Calculated properties

compound	symmetry	theory	incompressibility [GPa]
Y2ZrInN	P4/mmm	r2SCAN	103
ScHf2Al2	P4/mbm	r2SCAN	107
α-LiUO2(PO4)	-	r2SCAN	49
Sn3As2Se	Immm	r2SCAN	65
Hf2WSi6	C222	PBEsol	172
CoZn4	I4/m	r2SCAN	121
SrPt3In2	P6/mmm	PET-MAD-S 1.6 (machine-learned potential)	111
AgPdF4	C2/m	r2SCAN	69